With r2SCAN, we obtain for Pd2GaVO4 (palladium gallium vanadium oxide) (No. 166) a spectrally averaged (400–700 nm) volume-normalised absorption of a small nanosphere in water of 23.8 μm² per μm³.